r²SCAN+rVV10, at 300 K with vibrations gives Hf$_2$BeGeTe (space group P-6m2) an equilibrium volume at 300 K (r2SCAN + phonons) of 18.26 A^3/atom. r²SCAN, at 300 K with vibrations gives Y$_3$InN (space group Pm-3m) an equilibrium volume at 300 K (r2SCAN + phonons) of 22.47 A^3/atom.